Simulation summary

BrIZr [P2₁/m] by PBE+D3 => conventional cell volume (Z = 4) 339.0 Å³
BaO₆SrTe₂ [R3̄] by DFT-r2SCAN => unit cell volume (hexagonal axes) 584.5 Å³, number of formula units Z 3
Cs2Rb2AuIBr2 [Cmmm] by DFT-r2SCAN => unit-cell volume 766.3 Å³, number of atoms in the cell 16
Ge₂Ni₂Y [I4/mmm] by DFT-PBEsol => unit-cell volume 156.2 Å³, number of atoms in the cell 10
L12 AlZr₃ by PET-OMat-S (machine-learned potential) => cell volume (4 atoms) 84.19 Å³
MoO₃ [P4/ncc] by rev-vdW-DF2 => volume of the conventional unit cell (16 atoms) 216.3 Å³
AlGaNP [P3m1] by PET-OMat-S+D3(BJ) (machine-learned potential) => volume of the unit cell (4 atoms) 61.91 Å³
Rh6Zn3Al2Ga [Cmmm] by DFT-PBEsol => unit cell volume (24 atoms) 315.2 Å³
YPoSe [Cmcm] by r2SCAN+rVV10 => cell volume V 385.9 Å³, number of formula units Z 4
F₇SrTa [P2₁/m] by DFT-r2SCAN => cell volume (Z = 2) 235.5 Å³
Ni₄Pd [Immm] by DFT-r2SCAN => cell volume V 115.2 Å³, number of formula units Z 2
AlMg₃PSb₂ [C222₁] by r2SCAN+rVV10 => unit cell volume (28 atoms) 735.6 Å³, volume per atom 26.27 Å³
Fe3Pt4Ni2 [C2/m] by DFT-PBEsol => volume of the unit cell (18 atoms) 233.6 Å³, volume per atom 12.98 Å³
AgAlGa₁₄ [P4/mmm] by DFT-r2SCAN => unit cell volume (Z = 1) 281.4 Å³
Pb₄S₄SeSn [Cm] by PET-OMat-S (machine-learned potential) => unit cell volume (20 atoms) 544.9 Å³
AlCu₂Mo [Cmmm] by MACE-MPA-0 (machine-learned potential) => unit cell volume 106.1 Å³, number of atoms in the cell 8